Q: What does r²SCAN+rVV10 give for Co2Ta4Se13 (space group C2/m)?
A: The nearest neighbours (Co–Se) is 2.36 Å, the nearest neighbours (Ta–Se) is 2.50 Å and the nearest neighbours (Se–Se) is 2.62 Å.

Q: What does r2SCAN give for In₂ScTi (space group P4/mmm)?
A: The nearest neighbours (In–In) is 3.07 Å and the nearest neighbours (Sc–Ti) is 3.07 Å.

Q: What does r2SCAN give for Zr2Fe5GaB2 (space group P4/mbm)?
A: The nearest neighbours (Fe–B) is 2.15 Å, the nearest neighbours (Zr–B) is 2.52 Å and the nearest neighbours (Fe–Ga) is 2.59 Å.

Q: What does r²SCAN+U give for LaMn₃O₉Sr₂ (space group C2/c)?
A: The nearest neighbours (Mn–O) is 1.89 Å, the nearest neighbours (La–O) is 2.53 Å and the nearest neighbours (Sr–O) is 2.56 Å.